First-principles data

Task: estimate the r2SCAN+U result for Ba1 Mo1 Np1 O6 in No. 5.
Answer: mean Bader charge (Ba) 1.70 e, mean Bader charge (Np) 2.76 e, mean Bader charge (Mo) 2.37 e and mean Bader charge (O) -1.14 e

Q: What does DFT (r2SCAN) give for Ag1 Eu1 P1 in No. 194?
A: The mean Bader charge (Eu) is 1.39 e, the mean Bader charge (Ag) is -0.21 e and the mean Bader charge (P) is -1.19 e.

Task: estimate the DFT (r2SCAN) result for Al5 Rh1 in No. 140.
Answer: mean Bader charge (Rh) -5.01 e and mean Bader charge (Al) 1.00 e

Q: What does DFT (r2SCAN) give for Cu2 Ga1 Sr1 in No. 166?
A: The mean Bader charge (Sr) is 1.35 e, the mean Bader charge (Cu) is -0.51 e and the mean Bader charge (Ga) is -0.33 e.

Q: What does DFT (r2SCAN) give for Au2 Yb1 in No. 139?
A: The mean Bader charge (Yb) is 1.53 e and the mean Bader charge (Au) is -0.77 e.

Task: estimate the DFT (r2SCAN) result for Ca2CmSbO6 in Pc.
Answer: mean Bader charge (Ca) 1.59 e, mean Bader charge (Cm) 2.11 e, mean Bader charge (Sb) 3.03 e and mean Bader charge (O) -1.39 e

Task: estimate the r2SCAN+rVV10 result for In1 Rb3 S3 in No. 12.
Answer: mean Bader charge (Rb) 0.81 e, mean Bader charge (In) 1.25 e and mean Bader charge (S) -1.23 e

Q: What does DFT (r2SCAN) give for Au1 Hf1 Ir1 Sc1 in No. 99?
A: The mean Bader charge (Sc) is 1.63 e, the mean Bader charge (Hf) is 1.73 e, the mean Bader charge (Ir) is -1.89 e and the mean Bader charge (Au) is -1.47 e.

Task: estimate the DFT (r2SCAN) result for Mg2Rh3Te in P-3m1.
Answer: mean Bader charge (Mg) 1.60 e, mean Bader charge (Rh) -1.09 e and mean Bader charge (Te) 0.07 e

Task: estimate the DFT (r2SCAN) result for Gd2 Mg1 O6 Rh1 in No. 14.
Answer: mean Bader charge (Gd) 2.16 e, mean Bader charge (Mg) 1.75 e, mean Bader charge (Rh) 1.57 e and mean Bader charge (O) -1.28 e

Task: estimate the DFT (r2SCAN) result for SrAgP in P63/mmc.
Answer: mean Bader charge (Sr) 1.45 e, mean Bader charge (Ag) -0.21 e and mean Bader charge (P) -1.25 e

Task: estimate the DFT (r2SCAN) result for Cu1 Pb1 Se3 Tm1 in No. 62.
Answer: mean Bader charge (Pb) 1.07 e, mean Bader charge (Tm) 1.88 e, mean Bader charge (Cu) 0.30 e and mean Bader charge (Se) -1.08 e